DFT results

fluorite CdF2, pressurized to 2.5 GPa
functional: PET-OMAD-S (machine-learned potential)
wavenumber of the lowest-lying optical phonon at the Brillouin zone centre (negative if imaginary): 232.2 cm⁻¹
mean coefficient of linear thermal expansion at T = 300 K: 17.54 10⁻⁶/K
heat-capacity-weighted average of the mode Grüneisen parameters at 300 K: 2.160
heat capacity C_p at 300 K: 69.18 J/(mol K)
absolute entropy at 298.15 K: 82.20 J/(mol K)
lab value: CdF2 (Fm-3m) at ambient pressure: Grüneisen parameter = 2.45, heat capacity = 66 J/(mol K) (298 K), standard entropy = 77.4 J/(mol K) (single crystal, 298 K); CdF2 (fluorite, Fm-3m) at ambient pressure: linear thermal expansion coefficient = 19 10⁻⁶/K

Li2CuSi2 (space group I4_1/amd, no. 141), temperature: 300
functional: PET-OMAD, anharmonic (SCPH), at 300 K, on a structure that the potential relaxed and DFT didn't
equilibrium volume at 300 K (SCPH, MLIP): 13.86 Å³/atom
vibrational entropy at 300 K by SCPH in a learned potential: 108.5 J/(mol K)

Zn2Fe(PO4)2 (space group P-3, no. 147)
functional: harmonic phonons (r2SCAN+U, with PBEsol+U's Born charges)
r2SCAN+U vibrational entropy S_vib at 298 K: 239 J/(mol K)
lowest vibrational frequency among modes that double the unit cell (r2SCAN with Hubbard U, negative for an unstable mode): 37 cm⁻¹
ratio of upper to lower edge of the lowest phonon band gap (r2SCAN+U, 1 if no gap): 1.08
max. phonon frequency at q = 0 (r2SCAN+U, without NAC): 1211 cm⁻¹
imaginary soft-mode frequency from r2SCAN with a Hubbard U correction (most negative value, 0 if none): 0 cm⁻¹
r2SCAN+U frequency of the lowest zone-center optical mode (imaginary reported as negative): 83 cm⁻¹

Hf3Nb2Ga3H (space group P6_3/mcm, no. 193)
functional: a learned potential, quasi-harmonic to first order, at constant pressure, on a structure that the potential relaxed and DFT didn't
constant-pressure heat capacity at 300 K from a machine-learning potential: 207.9 J/(mol K)